[r²SCAN] MgAu5 in P-62m: optical reflectivity R at 450 nm = 53 %, optical reflectivity R at 550 nm = 80 %, optical reflectivity R at 633 nm = 85 %, optical reflectivity R at 650 nm = 85 %
[r²SCAN] La2Al3Ge in Pmm2: optical reflectivity R at 450 nm = 45 %, optical reflectivity R at 550 nm = 46 %, optical reflectivity R at 633 nm = 52 %, optical reflectivity R at 650 nm = 54 %
[r²SCAN] ZrCu2P2 in Cmcm: optical reflectivity R at 450 nm = 50 %, optical reflectivity R at 550 nm = 54 %, optical reflectivity R at 633 nm = 55 %, optical reflectivity R at 650 nm = 55 %
[r²SCAN] Sr2Ir4AlGe3 in P-4m2: optical reflectivity R at 450 nm = 51 %, optical reflectivity R at 550 nm = 48 %, optical reflectivity R at 633 nm = 55 %, optical reflectivity R at 650 nm = 55 %